Task: estimate the r²SCAN result for Zr4RhPt [Cmmm].
Answer: plasma energy 4.63 eV, v_F,rms 5.19 ×10⁵ m/s, ρλ 12.6 ×10⁻¹⁶ Ω m², minimum plasma frequency 4.47 eV, largest intraband plasma frequency 4.77 eV and resistivity × MFP along the best axis 11.9 ×10⁻¹⁶ Ω m²

Task: estimate the r²SCAN result for InMgCa [No. 189].
Answer: plasma energy 3.35 eV, v_F,rms 6.78 ×10⁵ m/s, ρλ 34.0 ×10⁻¹⁶ Ω m², minimum plasma frequency 1.15 eV, largest intraband plasma frequency 5.57 eV and resistivity × MFP along the best axis 13.2 ×10⁻¹⁶ Ω m²

Task: estimate the r²SCAN result for AuPt2Ca3 [No. 123].
Answer: plasma energy 5.25 eV, v_F,rms 8.50 ×10⁵ m/s, ρλ 17.2 ×10⁻¹⁶ Ω m², minimum plasma frequency 4.92 eV, largest intraband plasma frequency 5.42 eV and resistivity × MFP along the best axis 15.8 ×10⁻¹⁶ Ω m²

Task: estimate the r²SCAN result for Sc5O6 [C2/m].
Answer: plasma energy 4.50 eV, v_F,rms 5.03 ×10⁵ m/s, ρλ 12.7 ×10⁻¹⁶ Ω m², minimum plasma frequency 4.01 eV, largest intraband plasma frequency 5.00 eV and resistivity × MFP along the best axis 10.3 ×10⁻¹⁶ Ω m²